DFT results

Electrons in Sr3Ga3Ge2NbO14 [P321] was studied in r2SCAN+SOC, where its absolute Seebeck coefficient S(T = 900 K) at doping level N = 1e+18 cm⁻³ equals -694 uV/K, its absolute Seebeck coefficient S(T = 900 K) at doping level N = 1e+19 cm⁻³ equals -496 uV/K, its absolute Seebeck coefficient S(T = 900 K) at doping level N = 1e+20 cm⁻³ equals -302 uV/K and its absolute Seebeck coefficient S(T = 900 K) at doping level N = 1e+21 cm⁻³ equals -124 uV/K.